Computed values

CrZr₂Se₄ [C2/m, No. 12] by DFT (r2SCAN) (remark: metallic, and in good metals electrons carry most of the heat) → Pugh ratio (K/G) 1.52, speed of longitudinal sound waves 4.30 km s⁻¹, transverse speed of sound 2.54 km s⁻¹, mean acoustic wave velocity 2.82 km s⁻¹, Debye temperature (Θ_D) 299 K, theoretical minimum κ_L 0.66 W/(m·K)
Ba₂MgSb₂ [Cmc2₁, No. 36] by r2SCAN+rVV10 → Pugh ratio (K/G) 1.74, speed of longitudinal sound waves 3.49 km s⁻¹, transverse speed of sound 1.99 km s⁻¹, mean acoustic wave velocity 2.21 km s⁻¹, Debye temperature (Θ_D) 195 K, theoretical minimum κ_L 0.37 W/(m·K)
FeRhIrPt [Pmmm, No. 47] by DFT (r2SCAN) (remark: metallic, and in good metals electrons carry most of the heat) → Pugh ratio (K/G) 1.90, speed of longitudinal sound waves 5.30 km s⁻¹, transverse speed of sound 2.95 km s⁻¹, mean acoustic wave velocity 3.28 km s⁻¹, Debye temperature (Θ_D) 406 K, theoretical minimum κ_L 1.1 W/(m·K)
TiGe₂ [P6₂22, No. 180] by DFT (r2SCAN) (remark: metallic, and in good metals electrons carry most of the heat) → Pugh ratio (K/G) 1.27, speed of longitudinal sound waves 6.15 km s⁻¹, transverse speed of sound 3.81 km s⁻¹, mean acoustic wave velocity 4.20 km s⁻¹, Debye temperature (Θ_D) 499 K, theoretical minimum κ_L 1.2 W/(m·K)
ZrTi [Amm2, No. 38] by DFT (r2SCAN) (remark: metallic, and in good metals electrons carry most of the heat) → Pugh ratio (K/G) 2.40, speed of longitudinal sound waves 5.31 km s⁻¹, transverse speed of sound 2.74 km s⁻¹, mean acoustic wave velocity 3.07 km s⁻¹, Debye temperature (Θ_D) 335 K, theoretical minimum κ_L 0.80 W/(m·K)
NaBaPdH₃ [P6₃/mmc, No. 194] by DFT (r2SCAN) → Pugh ratio (K/G) 2.83, speed of longitudinal sound waves 3.48 km s⁻¹, transverse speed of sound 1.71 km s⁻¹, mean acoustic wave velocity 1.92 km s⁻¹, Debye temperature (Θ_D) 226 K, theoretical minimum κ_L 0.60 W/(m·K)
Y₃Cu₂Ag₃ [P6̄2m, No. 189] by DFT (r2SCAN) (remark: metallic, and in good metals electrons carry most of the heat) → Pugh ratio (K/G) 2.93, speed of longitudinal sound waves 3.94 km s⁻¹, transverse speed of sound 1.91 km s⁻¹, mean acoustic wave velocity 2.14 km s⁻¹, Debye temperature (Θ_D) 231 K, theoretical minimum κ_L 0.57 W/(m·K)
CePtGa [Pnma, No. 62] by DFT (r2SCAN) (remark: metallic, and in good metals electrons carry most of the heat) → Pugh ratio (K/G) 3.61, speed of longitudinal sound waves 3.58 km s⁻¹, transverse speed of sound 1.61 km s⁻¹, mean acoustic wave velocity 1.81 km s⁻¹, Debye temperature (Θ_D) 197 K, theoretical minimum κ_L 0.50 W/(m·K)
NiCo3O8 [R-3m] by r2SCAN+U+rVV10 → Pugh ratio (K/G) 1.75, speed of longitudinal sound waves 5.33 km s⁻¹, transverse speed of sound 3.03 km s⁻¹, mean acoustic wave velocity 3.37 km s⁻¹, Debye temperature (Θ_D) 468 K, theoretical minimum κ_L 1.4 W/(m·K)
LaErS₃ [P2₁/m, No. 11] by DFT (r2SCAN) → Pugh ratio (K/G) 2.07, speed of longitudinal sound waves 4.81 km s⁻¹, transverse speed of sound 2.60 km s⁻¹, mean acoustic wave velocity 2.90 km s⁻¹, Debye temperature (Θ_D) 302 K, theoretical minimum κ_L 0.68 W/(m·K)
hexagonal Laves phase LuRe₂ by DFT (r2SCAN) (remark: metallic, and in good metals electrons carry most of the heat) → Pugh ratio (K/G) 3.18, speed of longitudinal sound waves 4.37 km s⁻¹, transverse speed of sound 2.06 km s⁻¹, mean acoustic wave velocity 2.32 km s⁻¹, Debye temperature (Θ_D) 264 K, theoretical minimum κ_L 0.69 W/(m·K)
AgMg₂GaSe₄ [I4̄2m, No. 121] by r2SCAN+rVV10 → Pugh ratio (K/G) 3.23, speed of longitudinal sound waves 4.18 km s⁻¹, transverse speed of sound 1.95 km s⁻¹, mean acoustic wave velocity 2.20 km s⁻¹, Debye temperature (Θ_D) 223 K, theoretical minimum κ_L 0.52 W/(m·K)